First-principles data

We ran DFT-r2SCAN on Bi3Nb12WO36 (P1) and found that its largest atomic magnetic moment is 0.37 Bohr magnetons and its μ_0M_s is 0.02 T.

When CuInZrTeSe2 (Cmcm) is calculated with r2SCAN+rVV10, the In quadrupolar coupling magnitude is 55.2 MHz, the maximum indium nuclear quadrupole resonance (NQR) frequency is 9.09 MHz, the electric field gradient Vzz at Zr is 3.18 ×10²¹ V/m², the EFG asymmetry parameter η at the Zr site is 0.56, the Zr quadrupolar coupling magnitude is 13.5 MHz and the maximum zirconium nuclear quadrupole resonance (NQR) frequency is 3.85 MHz.

We ran DFT-r2SCAN on Y2Al2GeSi (Amm2) and found that its C44 is 87.3 GPa, its C55 is 59.4 GPa and its C66 is 49.9 GPa.

We ran r2SCAN+rVV10 on Ag4Te3 (Fd-3m) and found that its L* is 41, its colour parameter a* is 19, its b* value is -27 and its CIELAB chroma C* is 33.

When NaSr3FeO6 (R-3c) is calculated with r2SCAN+U, the maximum sphere-projected spin moment is 2.80 Bohr magnetons, the mean spin splitting ⟨ΔEs⟩ of the filled bands (topmost 1 eV) is 0.013 eV, the average spin splitting in the lowest 1 eV of unoccupied states is 0.004 eV and the min E(other magnetic orders) − min E(altermagnetic orders) is 2.0 meV per magnetic atom.

We ran r2SCAN+rVV10 on C12H32O22Yb2 (P-1) and found that its avg. Bader charge (Yb) is 2.26 e, its avg. Bader charge (H) is 0.42 e, its avg. Bader charge (C) is 0.83 e and its avg. Bader charge (O) is -1.28 e.

When SrGa4Se7 (C2/c) is calculated with vdW-DF2 (remark: doubtful: the gap is so narrow that the bands may be inverted), the hole eff. mass (directional harmonic avg.) is 1.194 m0.

We ran DFT-r2SCAN on V_Sn^0 in hexagonal Mn3Sn (P63/mmc) (Sn-rich) (remark: ends as Mn on Sn's site beside a vacancy of Mn) and found that its formation energy before geometry optimization is 2.81 eV and its total magnetic moment change ΔM is 0.6 Bohr magnetons.

When C6H8Cl2O4Pb2 (P21/c) is calculated with r2SCAN shifted to the HSE06 gap+SOC, the refractive index at 589 nm normal to the bc plane is 1.94, the index of refraction for b-polarized light (589 nm) is 1.96 and the refractive index along the c axis at 589 nm is 2.13.

When Ba2Te2SeS (P1) (+2.4% biaxial strain in the (001) plane, other dimensions held) is calculated with evGW0@r2SCAN, the calculated bandgap is 2.16 eV.

We ran DFT-r2SCAN on Cs4BaV6O18 (R3c) and found that its n-type DOS effective mass is 7.7 m0, its NC (300 K) is 5.4e+20 cm⁻³, its energy difference between the first and second conduction bands is 0.00 eV, its mdh* is 28 m0, its NV (300 K) is 3.7e+21 cm⁻³ and its energy spacing of the two uppermost valence bands is 0.00 eV.

When a substitutionally disordered alloy of Zr0.625Sn0.375O2 (Pbcn) is calculated with DFT-r2SCAN, the formation energy is -3.00 eV per atom.

We ran DFT-HSE06 on the (1-11) Zr3(AsO4)4(O2)2 surface (P-1) (outermost layer O, subsurface 2 O (out of 3 O), O (out of 3 O) and As, from the bulk band edges) and found that its E_vac − E_CBM is 6.12 eV.

When Sb_Ge in Pb3GeO5 (P21) is calculated with DD-RSH-CAM, the trap level Et − Ev (+/-) is 2.86 eV and the trap depth Ec − Et (+/-) is 1.09 eV.

When La3Al2I2 (C2/m) is calculated with r2SCAN+rVV10, the C44 is 24.3 GPa, the C55 is 17.5 GPa, the C66 is 22.7 GPa, the C15 is -6.8 GPa, the C25 is 2.8 GPa and the C35 is 6.4 GPa.

We ran r2SCAN+SOC on conduction-band electrons in AuCdSb (F-43m) (remark: The undoped crystal's own electrons and holes change the coefficient by 10 μV/K or more up to 10²¹ per cm³ at 300 K, up to 10²¹ at 600 K and up to 10²¹ at 900 K, and the second set's often at heavier doping and lower temperature too. Those values, of which some even have their sign reversed, hang on the overlap, and on giving electrons and holes the same relaxation time. r2SCAN can close a real gap. HSE06 gives these bands no gap) and found that its Seebeck coefficient S at T = 900 K and doping concentration 1e+18 cm⁻³ is 1 uV/K, its Seebeck coefficient S at T = 900 K and doping concentration 1e+19 cm⁻³ is 1 uV/K, its Seebeck coefficient S at T = 900 K and doping concentration 1e+20 cm⁻³ is 1 uV/K and its Seebeck coefficient S at T = 900 K and doping concentration 1e+21 cm⁻³ is -4 uV/K.

When YAg(SO4)2 (P21/m) is calculated with DFT-r2SCAN, the wavenumber of the most intense infrared band is 1173 cm⁻¹, the infrared intensity IIR of the strongest IR-active phonon is 1485 km/mol, the total infrared intensity is 7835 km/mol and the highest longitudinal-optic (LO) polar mode frequency is 1280 cm⁻¹.

We ran r2SCAN+rVV10 with HSE06 band edges on Al_i in 2H-tungsten(IV) selenide (in the growth that favours it most) (remark: further charges may be stable) and found that its formation energy at the VBM for charge state +2 is 2.40 eV, its formation energy at the VBM for charge state +1 is 2.75 eV and its formation energy at the VBM for charge state 0 is 4.20 eV.

When LaMgNiCd (Cmc21) is calculated with DFT-r2SCAN, the avg. Bader charge (La) is 1.19 e, the avg. Bader charge (Mg) is 1.33 e, the avg. Bader charge (Ni) is -1.47 e and the avg. Bader charge (Cd) is -1.05 e.

We ran r2SCAN+rVV10 on Cs2CeHo2Se6 (C2/m) and found that its n-type DOS effective mass is 33 m0, its NC (300 K) is 4.7e+21 cm⁻³, its energy difference between the first and second conduction bands is 0.16 eV, its hole effective mass mp* is 1.3 m0, its mdh* is 2.9 m0 and its NV (300 K) is 1.3e+20 cm⁻³.

When Tl2Zr3OF12 (R-3m) is calculated with DFT-r2SCAN, the mean phonon frequency ⟨ω⟩ for Tl atoms is 46 cm⁻¹, the mean phonon frequency ⟨ω⟩ for Zr atoms is 243 cm⁻¹, the mean phonon frequency ⟨ω⟩ for O atoms is 495 cm⁻¹ and the mean phonon frequency ⟨ω⟩ for F atoms is 296 cm⁻¹.

When Zr3MnRh2 (Cmmm) is calculated with DFT-r2SCAN, the ρλ figure of merit along the worst transport axis is 12.7 ×10⁻¹⁶ Ω m² and the degree of spin polarization of the current is 38 %.

When La6PdTe5 (C2/m) is calculated with r2SCAN+rVV10, the shear elastic modulus is 26.5 GPa, the E-modulus is 69.1 GPa, the Poisson's coefficient ν is 0.30, the density is 6.63 g/cm3, the bulk modulus B is 58.3 GPa and the A^U is 1.4.

We ran DFT-r2SCAN on Nb6RhPd (Pm-3) and found that its shear elastic modulus is 84 GPa and its E-modulus is 222 GPa.

When Y2Ni3AgSn4 (P-4m2) is calculated with DFT-r2SCAN, the average interband ε₂ between 800 and 2500 nm is 26.

We ran DFT-r2SCAN on Sr6In5Al (Cmmm) and found that its C44 is 32.7 GPa, its C55 is 32.6 GPa and its C66 is 9.0 GPa.

We ran r2SCAN+rVV10 on CsBiZnTe3 (Cmcm) (at 300 K) and found that its κph ∥ a is 1.3 W m⁻¹ K⁻¹, its lattice thermal conductivity along the b axis is 0.39 W m⁻¹ K⁻¹ and its κL along c is 1.0 W m⁻¹ K⁻¹.

We ran DFT-r2SCAN on NdCrAsO (P4/nmm) and found that its interband ε2 at 0.5 eV is 10, its interband ε2 at 0.75 eV is 18, its interband ε2 at 1 eV is 9.5, its interband ε2 at 1.25 eV is 1.9, its interband ε2 at 1.5 eV is 1.9 and its interband ε2 at 2 eV is 5.0.

We ran r2SCAN+rVV10 on TlHgAuS2 (P2/c) and found that its energy above the convex hull is 63 meV atom⁻¹, its cohesion energy is 2.84 eV per atom, its density is 8.80 g/cm3 and its formation energy E_f calculated with spin–orbit coupling (SOC) is -0.190 eV per atom.

We ran DFT-r2SCAN on orthorhombic lanthanum ytterbium oxide (Pnma) (at 300 K) and found that its frequency at 50% cumulative lattice thermal conductivity for 100 nm grains is 56 cm⁻¹ and its frequency at 90% cumulative lattice thermal conductivity for 100 nm grains is 237 cm⁻¹.

When SrMgPdGe2 (I-4m2) is calculated with DFT-PBEsol, the second-order elastic constant C33 is 140.2 GPa, the second-order elastic constant C44 is 49.55 GPa, the νH is 0.253, the longitudinal sound velocity vl (polycrystalline) is 4.680 km/s, the vt (polycrystal) is 2.690 km/s and the ΘD (elastic) is 326.0 K.

We ran r2SCAN+rVV10 with HSE06 band edges on the I4/mmm KrF2(101)/R-3c Al2O3(01-12) heterojunction and found that its Ev(KrF2) - Ev(Al2O3) is -0.716 eV and its Ec(KrF2) - Ec(Al2O3) is -4.27 eV.